Calculations on Pd2Sr3Si4 in C2/m with r²SCAN yield an energy above hull of 21 meV/atom, a cohesive energy of 4.30 eV/atom, a states at Fermi level of 0.32 per eV per atom, an unenhanced Sommerfeld coefficient of 6.84 mJ/(mol K²) and a density of 4.64 g/cm³.